Calculations on a two-dimensional crystal of In₂Te₅ in C2/m, No. 12 (thickness of 2 layers) with PET-OMAD-S+D3(BJ) (machine-learned potential) yield a cleavage energy of 0.65 J/m^2.
With rVV10, we obtain for a two-dimensional crystal of SnAu₂F₈ in P-1, No. 2 (1-layer-thick film) a cleavage energy of 0.33 J/m^2.
Calculations on a two-dimensional crystal of InGaSe₃ in C2/m, No. 12 (1-layer-thick film) with rVV10 yield a cleavage energy of 0.38 J/m^2.
Calculations on a two-dimensional crystal of SnTeS₄ in P2/m, No. 10 (thickness of 2 layers) with r2SCAN+D3(BJ)-ATM yield a cleavage energy of 0.24 J/m^2.
Calculations on a two-dimensional crystal of TaMoS₂Se₂ in Pmc2₁, No. 26 (thickness of 4 layers) with r2SCAN+rVV10 yield a cleavage energy of 0.39 J/m^2.
Calculations on a sheet of MgSnSi2O6 in R3 (1 layer) with SevenNet-l3i5+D3(BJ) (machine-learned potential) yield a cleavage energy of 0.30 J/m^2.
Calculations on a two-dimensional crystal of Hf₂TaS₄Se₂ in C2/m, No. 12 (thickness of 3 layers) with rVV10 yield a cleavage energy of 0.42 J/m^2.
Calculations on a two-dimensional crystal of NiTa₂Se₆ in C2/m, No. 12 (1-layer-thick film) with r2SCAN+D3(BJ) yield a cleavage energy of 0.41 J/m^2.
Calculations on a two-dimensional crystal of Na₂H₆PtO₆ in P-3, No. 147 (1-layer-thick film) with HSE06+D3 yield a cleavage energy of 0.55 J/m^2.
With rVV10, we obtain for a two-dimensional crystal of PtSe₂Br₂ in C2/m, No. 12 (thickness of 3 layers) a cleavage energy of 0.39 J/m^2.
Calculations on a sheet of Mg2Ga2S5 in P-3m1 (1 layer) with r2SCAN+D3(BJ) yield a cleavage energy of 0.28 J/m^2.
With r2SCAN+D3(BJ), we obtain for a two-dimensional crystal of W₄SnS₁₀ in Cm, No. 8 (1-layer-thick film) a cleavage energy of 0.42 J/m^2.
Calculations on a sheet of SbSeO in C2 (2 layers) with MACE-MPA-0+D3(BJ) (machine-learned potential) (remark: doubtful) yield a cleavage energy of 0.61 J/m^2.
With r2SCAN+D3(BJ), we obtain for a two-dimensional crystal of ZrSeTe in P2₁/m, No. 11 (1-layer-thick film) a cleavage energy of 0.33 J/m^2.
Calculations on a two-dimensional crystal of PbAt₂ in R-3m, No. 166 (thickness of 2 layers) with r2SCAN+rVV10 yield a cleavage energy of 0.22 J/m^2.
Calculations on a two-dimensional crystal of InSbS in Cm, No. 8 (1-layer-thick film) with r2SCAN+D3(BJ) yield a cleavage energy of 0.63 J/m^2.
With r2SCAN+D3(BJ), we obtain for a two-dimensional crystal of MnTa₂S₆ in C2/m, No. 12 (1-layer-thick film) a cleavage energy of 0.39 J/m^2.
With rVV10, we obtain for a two-dimensional crystal of NbTi₂Mo₂S₁₀ in Cm, No. 8 (1-layer-thick film) a cleavage energy of 0.47 J/m^2.
Calculations on a sheet of SbTeBr in P3m1 (3 layers) with r2SCAN+D3(BJ) yield a cleavage energy of 0.39 J/m^2.
Calculations on a two-dimensional crystal of CdI2-type SiS₂ in P-3m1, No. 164 (thickness of 3 layers) with r2SCAN+D3(BJ) yield a cleavage energy of 0.35 J/m^2.
Calculations on a two-dimensional crystal of ThBrCl in P2₁/m, No. 11 (1-layer-thick film) with r2SCAN+D3(BJ) yield a cleavage energy of 0.25 J/m^2.
With r2SCAN+D3(BJ), we obtain for a two-dimensional crystal of CdHgAsBr in Pmma, No. 51 (thickness of 2 layers) a cleavage energy of 0.40 J/m^2.
Calculations on a two-dimensional crystal of Pd₂Se₃ in Cmcm, No. 63 (1-layer-thick film) with PET-OMAD-S+D3(BJ) (machine-learned potential) yield a cleavage energy of 0.70 J/m^2.
With HSE06+D3, we obtain for a two-dimensional crystal of CdI₂ in P-3m1, No. 164 (1-layer-thick film) a cleavage energy of 0.13 J/m^2.
With r2SCAN+D3(BJ), we obtain for a two-dimensional crystal of CaFAt in P4/nmm, No. 129 (thickness of 2 layers) a cleavage energy of 0.26 J/m^2.
Calculations on a two-dimensional crystal of GeI₂ in P6₃mc, No. 186 (thickness of 4 layers) with r2SCAN+rVV10 yield a cleavage energy of 0.23 J/m^2.
Calculations on a sheet of Cu2MoSe4 in P-42m (2 layers) with DFT (LDA) yield a cleavage energy of 0.32 J/m^2.
With HSE06+D3, we obtain for a two-dimensional crystal of Bi₂S₂Te in R-3m, No. 166 (thickness of 3 layers) a cleavage energy of 0.23 J/m^2.
Calculations on a sheet of InRhBr6 in C2 (1 layer) with MACE-MPA-0+D3(BJ) (machine-learned potential) yield a cleavage energy of 0.19 J/m^2.
Calculations on a two-dimensional crystal of Hf₄ZrSe₁₀ in C2/m, No. 12 (thickness of 2 layers) with CHGNet 0.3.0+D3(BJ) (machine-learned potential) yield a cleavage energy of 0.45 J/m^2.
With r2SCAN+D3(BJ), we obtain for a two-dimensional crystal of NbSn₃S₈ in C2/m, No. 12 (1-layer-thick film) a cleavage energy of 0.31 J/m^2.
Calculations on a two-dimensional crystal of MnGeSe₄ in P2/m, No. 10 (1-layer-thick film) with rVV10 yield a cleavage energy of 0.40 J/m^2.